Calculated properties

2H-WS2 (+1.2% shear strain between [0001] and [11-20]) was studied in r2SCAN+D3(BJ), where its mean nearest-neighbour distance equals 2.405 Å, its shortest S–neighbor distance in the first coordination shell equals 2.405 Å and its distance from S to its farthest first-shell neighbor equals 2.406 Å.
Within HSE06 hybrid DFT, β-Ga2Se3 (Cc) (+1% uniaxial strain along [010], other dimensions held) is found to have a mean nearest-neighbour distance of 2.387 Å, a shortest Ga–neighbor distance in the first coordination shell of 2.338 Å and a distance from Ga to its farthest first-shell neighbor of 2.474 Å.
Within r2SCAN meta-GGA, a sheet of Nb2S3Te (+1.6% uniaxial strain along a shortest lattice vector, other dimensions held) is found to have a mean nearest-neighbour distance of 2.529 Å, a thickness between the outermost atoms of 3.475 Å, a shortest S–neighbor distance in the first coordination shell of 2.459 Å and a distance from S to its farthest first-shell neighbor of 2.492 Å.
Mo2Co2PtNi (P4/mmm) (on the lattice of Fe2Co2PtNi) was studied in r2SCAN meta-GGA, where its mean nearest-neighbour distance equals 2.454 Å and its mean distance between the molybdenum site and the 8 closest atoms equals 2.475 Å.
Within r2SCAN meta-GGA, layered perovskite Sr2MoO4 (I4/mmm) (+2% uniaxial strain along [001], other dimensions held) is found to have a mean nearest-neighbour distance of 2.159 Å, a shortest Mo–neighbor distance in the first coordination shell of 1.949 Å and a distance from Mo to its farthest first-shell neighbor of 2.142 Å.
Within DFT (PBEsol), the (11-20) surface of ZrCrAlC (P-6m2) (4.6 Å film) is found to have a mean nearest-neighbour distance of 2.184 Å, a film thickness (nucleus to nucleus) of 3.301 Å and a min. internuclear distance of 1.914 Å.
Nb2MoTe6 (C2/m) (+1% biaxial strain in the (100) plane, other dimensions held) was studied in r2SCAN+D3(BJ), where its mean nearest-neighbour distance equals 2.727 Å, its shortest Nb–neighbor distance in the first coordination shell equals 2.649 Å and its distance from Nb to its farthest first-shell neighbor equals 3.250 Å.
Within HSE06 hybrid DFT, Ag2HfSeO6 (Fm-3m) is found to have a mean nearest-neighbour distance of 1.996 Å, a lattice parameter a of 7.675 Å and a mean distance between the selenium site and the 6 closest atoms of 1.781 Å.
Within r2SCAN+D3(BJ), gray As (+2% uniaxial strain along [1-100], other dimensions held) is found to have a mean nearest-neighbour distance of 2.519 Å, a shortest As–neighbor distance in the first coordination shell of 2.519 Å and a distance from As to its farthest first-shell neighbor of 2.542 Å.
Within r2SCAN+D3(BJ), Ti3S4Te2 (P-3m1) (-2.25% biaxial strain in the (0001) plane, other dimensions held) is found to have a mean nearest-neighbour distance of 2.475 Å, a shortest Ti–neighbor distance in the first coordination shell of 2.369 Å and a distance from Ti to its farthest first-shell neighbor of 2.426 Å.
The (11-20) surface of Sc4C2SSe (P-6m2) (6.9 Å film) was studied in r2SCAN meta-GGA, where its mean nearest-neighbour distance equals 2.266 Å, its film thickness (nucleus to nucleus) equals 6.139 Å and its min. internuclear distance equals 2.114 Å.
Within rev-vdW-DF2, BaVI4 (P2/m) (spins 120° spiral) is found to have a mean nearest-neighbour distance of 2.975 Å.